First-principles data

HgZr5Sb3 in P63/mcm, No. 193 / r2SCAN / formation energy from the elements: -0.75 eV/atom